Simulation summary

Compound, Symmetry, Method, Mean atomic volume [Å³ per atom]
Cd2 Te3 Zn1, "Cc, no. 9", HSEsol, 31.8
Co1 Ir2 Ta1, "I-4m2, no. 119", HSE06, 13.9